At the r2SCAN+rVV10 with HSE06 band edges level, Pb2ZrTiO6 (110) [perovskite (100)] covered by CoB (210) (remark: this method failed a lab check: a barrier's change between two metals on one substrate) shows a hole barrier of 2.20 eV. At the r2SCAN with HSE06 band edges level, the a-Al2O3–crystalline NbTa interface, with 7 O/nm² at the interface (remark: a learned potential made the glass; doubtful) shows a hole barrier of 4.06 eV. At the r2SCAN with hybrid band edges level, amorphous Si0.7Ge0.3O2 on 4H-SiC (remark: a learned potential made the glass) shows a hole barrier of 3.072 eV. At the r2SCAN with HSE06 band edges level, the a-Al2O3–crystalline Cr3W interface (remark: a learned potential made the glass; doubtful) shows a hole barrier of 4.096 eV. At the r2SCAN with hybrid band edges level, amorphous Sc0.7Si0.3O1.41N0.16 on GaN (remark: a learned potential made the glass) shows a hole barrier of 0.505 eV. At the r2SCAN with HSE06 band edges level, NbSi3 on amorphous HfO2 (remark: a learned potential made the glass; doubtful) shows a hole barrier of 4.183 eV. At the r2SCAN with hybrid band edges level, the a-Ti0.7Nd0.3O1.85–GaN interface (remark: a learned potential made the glass; 4f levels left out) shows a hole barrier of 0.917 eV. At the r2SCAN with HSE06 band edges level, the a-SiO2–Fe3Os interface (remark: a learned potential made the glass; doubtful) shows a hole barrier of 5.15 eV. At the r2SCAN with HSE06 band edges level, largely disordered PtZr on amorphous HfSiO4 (remark: a learned potential made the glass; doubtful) shows a hole barrier of 4.836 eV. According to r2SCAN with HSE06 band edges, the a-Al2O3–largely disordered MgPt interface, with 4.5 O/nm² at the interface (remark: a learned potential made the glass; doubtful) has a hole barrier of 4.001 eV. According to r2SCAN with hybrid band edges, amorphous Ta0.7Ca0.3O1.49N0.37 on GaN (remark: a learned potential made the glass) has a hole barrier of 0.48 eV. According to r2SCAN with HSE06 band edges, Lu3Nb on amorphous HfO2 (remark: a learned potential made the glass; doubtful) has a hole barrier of 4.616 eV. At the r2SCAN with HSE06 band edges level, the a-ZrO2–largely disordered RuY interface, with 7 O/nm² at the interface (remark: a learned potential made the glass; doubtful) shows a hole barrier of 4.405 eV. According to r2SCAN with HSE06 band edges, the a-ZrO2–crystalline Mo3VC4 interface (remark: a learned potential made the glass; doubtful) has a hole barrier of 3.665 eV. At the r2SCAN with hybrid band edges level, the a-Ge0.8B0.2O1.9–4H-SiC interface (remark: a learned potential made the glass) shows a hole barrier of 3.801 eV. At the r2SCAN with HSE06 band edges level, the a-Al2O3–crystalline Ta3TiN4 interface, with 7 O/nm² at the interface (remark: a learned potential made the glass; doubtful) shows a hole barrier of 2.879 eV. According to r2SCAN with hybrid band edges, the a-Ba2Ga2O5–GaN interface (remark: a learned potential made the glass) has a hole barrier of 0.542 eV. At the r2SCAN with hybrid band edges level, the a-Tm0.7La0.3O1.5–GaN interface (remark: a learned potential made the glass; 4f levels left out) shows a hole barrier of 0.856 eV. At the r2SCAN with HSE06 band edges level, the a-ZrO2–crystalline Ru3Al interface, with 4.5 O/nm² at the interface (remark: a learned potential made the glass; doubtful) shows a hole barrier of 3.433 eV. According to r2SCAN with hybrid band edges, the a-Hf0.6Mg0.4O1.6–4H-SiC interface (remark: a learned potential made the glass) has a hole barrier of 2.30 eV. At the r2SCAN with HSE06 band edges level, W3In on amorphous SiO2 (remark: a learned potential made the glass; doubtful) shows a hole barrier of 5.13 eV. According to r2SCAN with HSE06 band edges, the a-HfSiO4–Ni3Be interface (remark: a learned potential made the glass; doubtful) has a hole barrier of 4.295 eV. At the r2SCAN with hybrid band edges level, the a-Sc0.6Tm0.4O1.09N0.27–GaN interface (remark: a learned potential made the glass; 4f levels left out) shows a hole barrier of -0.206 eV. At the r2SCAN with hybrid band edges level, the a-Sc0.9Al0.1O1.5–GaN interface (remark: a learned potential made the glass) shows a hole barrier of 0.938 eV. According to r2SCAN with HSE06 band edges, the a-ZrO2–MoSc interface (remark: a learned potential made the glass; doubtful) has a hole barrier of 4.302 eV. According to r2SCAN with hybrid band edges, the a-Ga2Zn2O5–4H-SiC interface (remark: a learned potential made the glass) has a hole barrier of 1.849 eV. According to r2SCAN with hybrid band edges, the a-Ti0.8Y0.2O1.9–InGaP2 interface (remark: a learned potential made the glass; this method failed its lab check) has a hole barrier of 2.365 eV. According to r2SCAN with HSE06 band edges, the a-Al2O3–Ir3Ta interface (remark: a learned potential made the glass; doubtful) has a hole barrier of 3.611 eV. At the r2SCAN with hybrid band edges level, the a-Sr0.8Hf0.2O1.2–4H-SiC interface (remark: a learned potential made the glass) shows a hole barrier of 1.964 eV. According to r2SCAN with HSE06 band edges, the a-HfO2–largely disordered AlNi interface, with 2 O/nm² at the interface (remark: a learned potential made the glass; doubtful) has a hole barrier of 4.128 eV. At the r2SCAN with HSE06 band edges level, the a-HfSiO4–NbTa interface (remark: a learned potential made the glass; doubtful) shows a hole barrier of 4.65 eV. At the r2SCAN with HSE06 band edges level, the a-HfO2–IrNi interface (remark: a learned potential made the glass; doubtful) shows a hole barrier of 3.295 eV.